First-principles data

IrRhSi2Zn4 [P-6m2]
functional: r²SCAN
plasma frequency: 5.81 eV
rms electron group velocity at EF: 10.8 ×10⁵ m/s
ρλ: 16.3 ×10⁻¹⁶ Ω m²
minimum plasma frequency: 2.54 eV
maximum plasma energy ħω_p: 6.89 eV
electrical resistivity times electron mean free path (ρ·λ) for transport along the best axis: 11.8 ×10⁻¹⁶ Ω m²

BaIn3Pt [I4mm]
functional: r²SCAN
plasma frequency: 4.81 eV
rms electron group velocity at EF: 7.02 ×10⁵ m/s
ρλ: 15.9 ×10⁻¹⁶ Ω m²
minimum plasma frequency: 4.20 eV
maximum plasma energy ħω_p: 5.09 eV
electrical resistivity times electron mean free path (ρ·λ) for transport along the best axis: 13.7 ×10⁻¹⁶ Ω m²

CaGaAl [P-6m2]
functional: r²SCAN
plasma frequency: 5.31 eV
rms electron group velocity at EF: 7.77 ×10⁵ m/s
ρλ: 14.0 ×10⁻¹⁶ Ω m²
minimum plasma frequency: 4.04 eV
maximum plasma energy ħω_p: 7.20 eV
electrical resistivity times electron mean free path (ρ·λ) for transport along the best axis: 8.10 ×10⁻¹⁶ Ω m²

CaGaPRu2 [I4mm]
functional: r²SCAN
plasma frequency: 2.50 eV
rms electron group velocity at EF: 3.52 ×10⁵ m/s
ρλ: 29.0 ×10⁻¹⁶ Ω m²
minimum plasma frequency: 1.41 eV
maximum plasma energy ħω_p: 2.90 eV
electrical resistivity times electron mean free path (ρ·λ) for transport along the best axis: 22.1 ×10⁻¹⁶ Ω m²

GaMg2Pd3 [Cmmm]
functional: r²SCAN
plasma frequency: 6.76 eV
rms electron group velocity at EF: 8.48 ×10⁵ m/s
ρλ: 9.48 ×10⁻¹⁶ Ω m²
minimum plasma frequency: 6.53 eV
maximum plasma energy ħω_p: 6.92 eV
electrical resistivity times electron mean free path (ρ·λ) for transport along the best axis: 8.97 ×10⁻¹⁶ Ω m²

BaGeRuZn2 [P4/mmm]
functional: r²SCAN
plasma frequency: 3.26 eV
rms electron group velocity at EF: 5.85 ×10⁵ m/s
ρλ: 28.9 ×10⁻¹⁶ Ω m²
minimum plasma frequency: 3.16 eV
maximum plasma energy ħω_p: 3.46 eV
electrical resistivity times electron mean free path (ρ·λ) for transport along the best axis: 24.7 ×10⁻¹⁶ Ω m²

Y6GaSi2 [Immm]
functional: r²SCAN
plasma frequency: 1.13 eV
rms electron group velocity at EF: 1.47 ×10⁵ m/s
ρλ: 63.8 ×10⁻¹⁶ Ω m²
minimum plasma frequency: 0.98 eV
maximum plasma energy ħω_p: 1.33 eV
electrical resistivity times electron mean free path (ρ·λ) for transport along the best axis: 52.7 ×10⁻¹⁶ Ω m²

Ti6CoAs2 [P-62m]
functional: r²SCAN
plasma frequency: 1.93 eV
rms electron group velocity at EF: 2.10 ×10⁵ m/s
ρλ: 30.9 ×10⁻¹⁶ Ω m²
minimum plasma frequency: 1.24 eV
maximum plasma energy ħω_p: 2.85 eV
electrical resistivity times electron mean free path (ρ·λ) for transport along the best axis: 14.9 ×10⁻¹⁶ Ω m²

YTh2B6C3 [P6/mmm]
functional: r²SCAN
plasma frequency: 4.48 eV
rms electron group velocity at EF: 6.47 ×10⁵ m/s
ρλ: 16.5 ×10⁻¹⁶ Ω m²
minimum plasma frequency: 4.46 eV
maximum plasma energy ħω_p: 4.51 eV
electrical resistivity times electron mean free path (ρ·λ) for transport along the best axis: 15.9 ×10⁻¹⁶ Ω m²

HfZr4Zn3 [P4/mmm]
functional: r²SCAN
plasma frequency: 3.08 eV
rms electron group velocity at EF: 3.24 ×10⁵ m/s
ρλ: 18.2 ×10⁻¹⁶ Ω m²
minimum plasma frequency: 1.39 eV
maximum plasma energy ħω_p: 3.64 eV
electrical resistivity times electron mean free path (ρ·λ) for transport along the best axis: 13.3 ×10⁻¹⁶ Ω m²

AgRh2Sn [Fm-3m]
functional: r²SCAN
plasma frequency: 5.10 eV
rms electron group velocity at EF: 6.06 ×10⁵ m/s
ρλ: 14.6 ×10⁻¹⁶ Ω m²